DFT results

HfGe2F8 in C2/m, (201) surface, ending in Ge over 2 F and F by r2SCAN+rVV10 => offset of occupied surface levels above the VB edge 0.14 eV, isotropic surface stress f (tensile positive) 0.3 N/m
intermetallic W2RuCu in Cmmm by DFT (r2SCAN) => electrical resistivity at 300 K 15.3 μΩ cm
ordered Mg0.5Zn0.5O in R-3m by DFT (r2SCAN) => maximum phonon frequency 657 1/cm, highest longitudinal-optic mode frequency at the Brillouin zone centre 657 1/cm, average phonon frequency 335 1/cm, Debye temperature θ_D from the average phonon frequency 643 K, maximum phonon gap 0 1/cm, zero-point vibrational energy (ZPVE) 62.3 meV atom⁻¹
Ra2CaTe3 in P-3m1 by r2SCAN+rVV10 => ΔE(VB1–VB2) 0.04 eV
GeO (germanium(II) oxide) in Imm2 by r2SCAN+rVV10 and r2SCAN => strongest IR peak position 368 1/cm, IR intensity of the most intense mode 554 km/mol, summed IR intensity ΣI_IR 1256 km/mol, highest LO frequency of the IR-active modes 697 1/cm
intermetallic ScCu3Zn2 in P63/mmc by DFT (r2SCAN) => orbital-resolved DOS at E_F for Sc 3d (eV⁻¹ per Sc atom) 1.22, orbital-resolved DOS at E_F for Cu 3d (eV⁻¹ per Cu atom) 0.11, orbital-resolved DOS at E_F for Zn 3d (eV⁻¹ per Zn atom) 0.010
manganese aluminum chloride (MnAlCl5) in C2/c by r2SCAN+U+rVV10 => E_hull 60 meV atom⁻¹, D_calc 2.38 g/cm³
BaZnOTe in P3m1 by r2SCAN+rVV10 => in-plane electron effective mass m*_ab 0.16 m₀, electron effective mass along c 0.76 m₀